[r2SCAN meta-GGA] SbTeO (I4/mmm) (remark: doubtful: two programs disagree under PBEsol): lowest optical phonon frequency at Γ (imaginary shown as negative) = -145.8 cm⁻¹
[HSE06 hybrid DFT] Ba2ZnTe2F2 (P-4m2, #115): computed smallest direct band-gap energy Eg,dir = 2.39 eV, computed SOC-corrected band gap = 2.12 eV, computed minimum direct band gap with spin-orbit coupling = 2.12 eV
[r²SCAN+rVV10] (201)-oriented BiTe2 surface (C2/m, #12), terminated by Te over Te and 2 Te: outward relaxation of surface Te atoms relative to the slab center = -0.16 angstrom
[HSE06 with spin–orbit coupling] junction between InP and InAlAs (In content 75%), (110) orientation, at the in-plane lattice constant of InAs0.625P0.375: conduction band offset ΔEc (positive if lower in the first layer) = -0.032 eV, valence band offset ΔEv (positive if lower in the second layer) = -0.246 eV, computed band gap of the first layer = 1.062 eV, computed band gap of the second layer = 0.783 eV
[r2SCAN meta-GGA] PdIn4Ga (I41/amd, #141): R(450 nm) = 78 %, R(550 nm) = 75 %, R(633 nm) = 74 %, R(650 nm) = 74 %
[r2SCAN meta-GGA] (Sc0.875Gd0.125)2O3 (Ia-3, #206), random alloy: average magnitude of the local Gd spin moment (atomic spheres) = 6.82 μ_B
[r2SCAN meta-GGA] La3Ge6N11 (P4bm): √⟨u_c²⟩ of La at 298 K = 0.087 angstrom, rms displacement of La perpendicular to c at 298 K = 0.069 angstrom, √⟨u_c²⟩ of Ge at 298 K = 0.058 angstrom, rms displacement of Ge perpendicular to c at 298 K = 0.060 angstrom, √⟨u_c²⟩ of N at 298 K = 0.078 angstrom, rms displacement of N perpendicular to c at 298 K = 0.089 angstrom
[HSE06 hybrid DFT] Tl2W3MoO12 (C2/m, #12): max. abs. magnetic moment per Mo atom (within atomic spheres) = 1.03 μ_B
[a dielectric-dependent hybrid with spin–orbit coupling] junction between KTaO3 and Ca0.5Pb0.5HfO3, (001) orientation, at the in-plane lattice constant of KTaO3 (remark: this method failed a lab check: barrier for electrons): conduction band offset ΔEc (positive if lower in the first layer) = 1.701 eV
[r2SCAN meta-GGA] gamma-BiB3O6 (P21/c): shortest B–O distance = 1.43 angstrom, shortest Bi–O distance = 2.23 angstrom
[r²SCAN with HSE06 band edges] β-MgMoO4 (C2/m, #12), Mo antisite on the Mg site, site 4i at 0.2 0 0.36: number of singly occupied orbitals in the +4 charge state = 0.00, number of singly occupied orbitals in the +3 charge state = 1, number of singly occupied orbitals in the +2 charge state = 2, number of singly occupied orbitals in the +1 charge state = 3, number of singly occupied orbitals in the 0 charge state = 2, number of singly occupied orbitals in the -1 charge state = 1
[HSE12+SOC] VAu (P21/m, #11): DOS within ~0.2 eV of EF = 0.406 states/eV per atom, Fermi-surface average of vF = 5.129 10⁵ m/s